Crystal & Space group & Case & Theory & Remark & Result \\
\hline
TaPd & P4/nmm & Al in dilute solid solution & r2SCAN & it replaces Ta & heat of solution at saturation 0.32 eV; change of volume -3.6 Å³ per solute atom \\
Ti₂CN & P4/mmm & dilute O_N & r2SCAN & - & heat of solution at saturation 0.03 eV; change of volume 0.8 Å³ per solute atom \\
B2 NiAl & Pm-3m & dilute Au solute & r2SCAN & it replaces Ni & heat of solution at saturation 0.37 eV; change of volume 8.9 Å³ per solute atom; strongest binding with a neighbouring vacancy 0.10 eV \\
Hf₂TiN₂ & C2/m & Bi in dilute solid solution & r2SCAN & it replaces Hf & heat of solution at saturation 4.94 eV; change of volume 10.0 Å³ per solute atom \\
BaMg2Ge2 & I4/mmm & dilute P solute & r2SCAN & it replaces Ge & heat of solution at saturation 0.64 eV; change of volume 1.0 Å³ per solute atom \\
Ti₄CN₃ & Pm3̄m & dilute Y_Ti & r2SCAN & - & heat of solution at saturation 1.22 eV; change of volume 9.5 Å³ per solute atom \\
Cu₃Ag & P4/mmm & Ca in dilute solid solution & r2SCAN & it replaces Ag & heat of solution at saturation 1.18 eV; change of volume 8.7 Å³ per solute atom \\
orthorhombic NiGe & - & Al in dilute solid solution & r2SCAN & it replaces Ge & heat of solution at saturation 0.37 eV; change of volume -1.2 Å³ per solute atom \\